First-principles data

Ca4ZnFe3Si8O24 (P2) by r2SCAN+U => magnetic moment 4.0 μB/formula unit
MoSbOF$_9$ (P2$_1$/c) by r2SCAN+rVV10 => magnetic moment 0.00 μB/formula unit
Sr2CoCu (R3m) by PBEsol+SOC => magnetic moment 0.23 μB/formula unit
Rb$_2$TaNbO$_6$ (C2/m) by r2SCAN => magnetic moment 0.00 μB/formula unit
V$_2$Mn$_2$C$_3$ (C2/m) by mBEEF (remark: another spin order may be lower) => magnetic moment 5.57 μB/formula unit
La$_{11}$MnNi$_3$Ge$_6$ (Cm) by PBE (remark: another spin order may be lower) => magnetic moment 3.38 μB/formula unit
kyanite (Al$_2$SiO$_5$) (P$\bar{1}$) by r2SCAN => magnetic moment 0.00 μB/formula unit
LiGaGeSi$_4$As$_2$ (R3m) by r2SCAN+rVV10 => magnetic moment 0.00 μB/formula unit
half-Heusler MnNiAs by r2SCAN => magnetic moment 4.01 μB/formula unit
monoclinic TaS$_3$ (P2$_1$/m) by r2SCAN+rVV10 => magnetic moment 0.00 μB/formula unit
Zr$_5$Co$_4$Ni (P4/mmm) by r2SCAN => magnetic moment 0.00 μB/formula unit
Zn4Si2O7(OH)2·H2O (Imm2) by r2SCAN => magnetic moment 0.00 μB/formula unit
Cu$_2$Zn$_3$O$_4$ (Pmc2$_1$) by r2SCAN => magnetic moment 0.00 μB/formula unit
MnRe$_5$Cd$_2$Ge$_4$ (Cmmm) by r2SCAN (remark: not the ground state) => magnetic moment 3.63 μB/formula unit
NaBaSi (Cmcm) by r2SCAN+rVV10 => magnetic moment 0.00 μB/formula unit
CrIr$_3$ (I4/mmm) by r2SCAN => magnetic moment 0.00 μB/formula unit
ScGa$_{35}$N$_{36}$ (P3m1) by r2SCANh => magnetic moment 0.00 μB/formula unit
Ir$_5$Si$_3$ (Pbam) by r2SCAN => magnetic moment 0.00 μB/formula unit
TiRuS$_3$ (P2$_1$/m) by r2SCAN+rVV10 => magnetic moment 0.00 μB/formula unit
IrCo (I4$_1$/amd) by r2SCAN => magnetic moment 1.88 μB/formula unit
Tl$_2$Cu$_2$Zr$_3$S$_8$ (C2/m) by r2SCAN => magnetic moment 0.00 μB/formula unit
Ba$_2$GeSiP$_4$ (P4$_1$2$_1$2) by r2SCAN => magnetic moment 0.00 μB/formula unit
VMnP2 (Pmn21) by r2SCAN => magnetic moment 0.00 μB/formula unit
CaCu$_4$P$_2$ (R$\bar{3}$m) by r2SCAN => magnetic moment 0.00 μB/formula unit
Bi$_2$GeTe$_4$ (R$\bar{3}$m) by vdW-DF-cx => magnetic moment 0.00 μB/formula unit
HfIr3 (Pm-3m) by r2SCAN => magnetic moment 0.00 μB/formula unit
PbHgNpBr$_6$ (P$\bar{3}$1c) by r2SCAN+rVV10 => magnetic moment 0.00 μB/formula unit
BaAu2SiS4 (I222) by r2SCAN => magnetic moment 0.00 μB/formula unit
LaFeTeO$_6$ (P$\bar{3}$1c) by HSE06 => magnetic moment 0.00 μB/formula unit
Mg$_2$ZnTe$_3$ (Cc) by r2SCAN+rVV10 => magnetic moment 0.00 μB/formula unit
La2MgSnO6 (P21/c) by r2SCAN => magnetic moment 0.00 μB/formula unit
CaGa$_2$S$_4$ (Imma) by r2SCAN => magnetic moment 0.00 μB/formula unit